Calculated properties

vdW-DF-cx predicts that tantalum carbosulfide [No. 164] has a cell volume (10 atoms) of 156.1 Å³ and a volume per atom of 15.61 Å³.